First-principles data

orthorhombic Mg2OSe (#59) by r2SCAN => static k value 14.1
tetragonal ReCr2O6 (#136) by r2SCAN+U and HSE06 => static k value 15.7
orthorhombic VAg3S2Se2 (#35) by r2SCAN (remark: doubtful) => static k value 6.2
tetragonal Cs2TeCl4I2 (#139), at 3 GPa by r2SCAN => static k value 8.0
wurtzite-stannite CdCu2SiS4, uniaxially strained by -1.5% along [010] by PBEsol (remark: doubtful) => static k value 10.2
cubic Mo2ZnO4 (#227) by r2SCAN+U and HSE06 => static k value 10.2
MgHgZnS3 (P3m1) by PBEsol (remark: doubtful) => static k value 11.5
orthorhombic AuKCsP (#40) by r2SCAN => static k value 14.7